Compound & Symmetry & System & Theory & Electronic specific-heat coefficient γ [mJ/(mol K²)] \\
\hline
orthorhombic NiAsSe & No. 31 & - & PBEsol+DMFT & 5.661 \\
tetragonal MoIr(110) surface & No. 123 & 3.9 Å film & PBEsol+DMFT & 4.396 \\
tetragonal TaCo & No. 123 & on the lattice of TaPd & PBEsol+DMFT & 11.550 \\
Cu2OSe & I-42d & - & PBEsol+DMFT & 3.512 \\
cubic CoAl$_{2}$ & No. 225 & - & PBEsol+DMFT & 5.580 \\
hexagonal TiNbWN$_{3}$ & No. 174 & - & PBEsol+DMFT & 0.732 \\
BaTcN3 & Cmcm & - & PBEsol+DMFT & 4.800 \\
tetragonal Rh$_{6}$CuNiAl$_{4}$ & No. 139 & -1.5% biaxial strain in the (100) plane & PBEsol+DMFT & 30.29 \\